Calculated properties

## Al₃S₄ in P4̄3m
r2SCAN+D4 results
unit cell volume: 138.0 Å³
number of atoms in the cell: 7

## Nb6Ni16Si7 in Fm-3m
GGA-PBE results
unit cell volume (Z = 4): 1426 Å³
volume per atom: 12.29 Å³

## Cd3Be2Se5 in Imm2
GGA-PBEsol results
cell volume (Z = 2): 461.5 Å³
volume per atom: 23.08 Å³

## Nd₃CuSnSe₇ in P6₃
r2SCAN+rVV10 results
volume of the unit cell: 605.8 Å³
number of atoms in the cell: 24
volume per atom: 25.24 Å³

## wurtzite indium antimonide in P6₃mc
vdW-DF3-opt2 results
conventional cell volume (Z = 2): 141.9 Å³

## Co₃PtNi₂ in I4₁/amd
GGA-PBEsol results
unit cell volume (Z = 4): 270.1 Å³
volume per atom: 11.25 Å³

## LaTi₂RuO₆ in Cm
GGA-PBEsol results
unit cell volume (20 atoms): 235.8 Å³

## Pb₂HfTiO₆ in P4mm
PW91 results
cell volume V: 137.2 Å³
number of formula units Z: 1

## LaPd₄Al₂ in I4/mmm
vdW-DF2 results
volume of the unit cell: 268.3 Å³
number of atoms in the cell: 14

## Se₂S in C2
PET-MAD-S 1.6+D3(BJ) (machine-learned potential) results
remark: doubtful: it relaxed to a cell whose proportions differ from the given one's by over 8%
volume of the unit cell (6 atoms): 162.6 Å³
volume per atom: 27.10 Å³

## KEuMnH6 in F-43m
r²SCAN results
cell volume V: 432.4 Å³
number of atoms in the cell: 36
volume per atom: 12.01 Å³

## LiLaInGa₅ in P4/mmm
r²SCAN results
volume of the conventional unit cell: 161.9 Å³
number of atoms in the cell: 8

## LaGa2Al2 in Fmmm
rev-vdW-DF2 results
unit-cell volume: 405.5 Å³
number of atoms in the cell: 20
volume per atom: 20.27 Å³

## TiIn₄N₅ in I4̄m2
r2SCAN+rVV10 results
unit cell volume: 296.2 Å³
number of atoms in the cell: 20

## AgCoO2 in R-3m
r²SCAN results
unit cell volume (hexagonal axes, 12 atoms): 130.5 Å³

## thorium oxycarbonate in Pmma
r2SCAN+rVV10 results
conventional cell volume: 203.9 Å³
number of formula units Z: 2
volume per atom: 16.99 Å³

## MgAgZn₂S₄ in Ama2
r²SCAN results
conventional cell volume (32 atoms): 676.1 Å³
volume per atom: 21.13 Å³

## Sc2AlN3 in C2/m
GGA-PBE results
volume of the conventional unit cell (Z = 4): 253.3 Å³
volume per atom: 10.55 Å³

## HYO2 in Pnma
PET-OMAD-S+D3(BJ) (machine-learned potential) results
unit cell volume: 183.6 Å³
number of formula units Z: 4

## SrInBi₂ in C2/m
r²SCAN results
volume of the conventional unit cell (Z = 2): 250.3 Å³

## Ta₈In₂SnPbC₄ in Imm2
r²SCAN results
conventional cell volume (32 atoms): 504.5 Å³

## LaIrGeN in P4/nmm
GGA-PBEsol results
unit cell volume: 137.1 Å³
number of formula units Z: 2

## CdPb2Sn2Te5 in Imm2
SevenNet-l3i5 (machine-learned potential) results
volume of the unit cell (Z = 2): 661.2 Å³

## NaYSe₂ in R3̄m
r²SCAN results
volume of the conventional unit cell (hexagonal axes, 12 atoms): 307.1 Å³
volume per atom: 25.59 Å³

## Sc8CO3N3 in R-3m
r²SCAN results
cell volume (hexagonal axes): 549.9 Å³
number of atoms in the cell: 45
volume per atom: 12.22 Å³

## In₂AlGa₅As₈ in Cm
GGA-PBEsol results
unit cell volume: 775.4 Å³
number of formula units Z: 2

## CSi5 in P31m
PET-OMat-S (machine-learned potential) results
conventional cell volume: 197.7 Å³
number of formula units Z: 2
volume per atom: 16.48 Å³

## KAlH4 in P3
r²SCAN results
cell volume V: 104.3 Å³
number of atoms in the cell: 6

## Ti₆CN₅ in P2/m
PET-MAD-S 1.6 (machine-learned potential) results
volume of the conventional unit cell: 116.1 Å³
number of formula units Z: 1

## Be4TeO3 in P-43m
GGA-PBEsol results
unit cell volume: 82.19 Å³
number of formula units Z: 1
volume per atom: 10.27 Å³

## tetraberyllium boride in P4/nmm
r2SCAN, at 300 K with vibrations results
cell volume: 80.10 Å³
number of formula units Z: 2

## LiBC₂ in Cmmm
r²SCAN results
unit cell volume: 133.9 Å³
number of formula units Z: 4